First-principles data

Compound; Symmetry; Theory; Result
trigonal Hf3V8W; P3m1; DFT (r2SCAN); "interband contribution to ε_2 at 3 eV 20; interband contribution to ε_2 at 5 eV 9.4"
Sc6PdSi2; P-62m; DFT (r2SCAN); "interband contribution to ε_2 at 3 eV 11; interband contribution to ε_2 at 5 eV 7.3"
Ta6CN2; P-31m; DFT (r2SCAN); "interband contribution to ε_2 at 3 eV 18; interband contribution to ε_2 at 5 eV 10"
monoclinic Ca2Cu7Al3; P2/m; DFT (r2SCAN); "interband contribution to ε_2 at 0.5 eV 95; interband contribution to ε_2 at 0.75 eV 51; interband contribution to ε_2 at 1 eV 29; interband contribution to ε_2 at 1.25 eV 17; interband contribution to ε_2 at 1.5 eV 11; interband contribution to ε_2 at 2 eV 6.7"
tetragonal Pd7InS2; I4/mmm; DFT (r2SCAN); "interband contribution to ε_2 at 3 eV 10; interband contribution to ε_2 at 5 eV 5.1"
orthorhombic La6Zn5Si; Cmmm; DFT (r2SCAN); "interband contribution to ε_2 at 3 eV 11; interband contribution to ε_2 at 5 eV 5.4"
cubic Co3GaN; Pm-3m; DFT (r2SCAN); "interband contribution to ε_2 at 0.5 eV 22; interband contribution to ε_2 at 0.75 eV 15; interband contribution to ε_2 at 1 eV 16; interband contribution to ε_2 at 1.25 eV 21; interband contribution to ε_2 at 1.5 eV 29; interband contribution to ε_2 at 2 eV 19"
Sr2Zn4Ge3Si; P-4m2; DFT (r2SCAN); "interband contribution to ε_2 at 3 eV 21; interband contribution to ε_2 at 5 eV 7.2"
PdCuAu2; Fm-3m; DFT (r2SCAN); "interband contribution to ε_2 at 0.5 eV 31; interband contribution to ε_2 at 0.75 eV 11; interband contribution to ε_2 at 1 eV 13; interband contribution to ε_2 at 1.25 eV 13; interband contribution to ε_2 at 1.5 eV 14; interband contribution to ε_2 at 2 eV 13"
Hf2IrN2; I4/mmm; DFT (r2SCAN); "interband contribution to ε_2 at 0.5 eV 2.7; interband contribution to ε_2 at 0.75 eV 3.6; interband contribution to ε_2 at 1 eV 2.0; interband contribution to ε_2 at 1.25 eV 1.8; interband contribution to ε_2 at 1.5 eV 3.0; interband contribution to ε_2 at 2 eV 4.8"
hexagonal MgZrCu; P-62m; DFT (r2SCAN); "interband contribution to ε_2 at 3 eV 8.9; interband contribution to ε_2 at 5 eV 7.4"
Ba2TiIrO6; Fm-3m; DFT (r2SCAN); "interband contribution to ε_2 at 3 eV 5.9; interband contribution to ε_2 at 5 eV 5.6"